Calculated properties

Formula; Symmetry; Functional; Remark; Result
BeO2Zn; I-42d; r2SCAN+rVV10; -; net moment 0.00 μB/formula unit
Bi2Pd5Y; I4/mmm; r2SCAN meta-GGA; -; net moment 0.00 μB/formula unit
FeCo6Ga5; Cmmm; r2SCAN meta-GGA; -; total magnetic moment 0.00 μB/formula unit
TlCuNiF6; F-43m; r2SCAN+U; -; net magnetic moment 0.00 μB/formula unit
Mn3WO8; P2; HSE06 hybrid DFT; not the ground state; total spin moment 11.00 μB/formula unit
CdMoO6Sr2; C2/m; r2SCAN meta-GGA; -; total spin moment 0.00 μB per formula unit
B2C2Ta2W; P6_3/mmc; r2SCAN meta-GGA; the magnetic order is undecided; magnetic moment per formula unit 0.54 μB
RbNpCuS3; Cmcm; HSE06 hybrid DFT; -; net magnetic moment per formula unit 3.0 μB
K3NbTe4; I-43m; r2SCAN+rVV10; -; net moment 0.00 μB/formula unit
Sr3ScInSb4; Pnnm; HSE06 hybrid DFT; -; net moment 0.00 μB/formula unit
YB2C2; P4/mbm; r2SCAN meta-GGA; -; magnetic moment 0.00 μB per formula unit
Ag2ScZn3; P4/mmm; r2SCAN+rVV10; the magnetic order is undecided; net magnetic moment 0.17 μB per formula unit
Ni2Si2Y3; Immm; r2SCAN meta-GGA; -; total spin moment 0.00 μB per formula unit
MgHfCo4; F-43m; GGA-PBE; -; total spin moment per formula unit 3.7 μB
CoNi3; Pmmn; GGA-PBEsol; -; total magnetic moment 3.78 μB per formula unit
NbO4V; Pmma; GGA-PBE; another spin order may be lower; total magnetic moment per formula unit 1.62 μB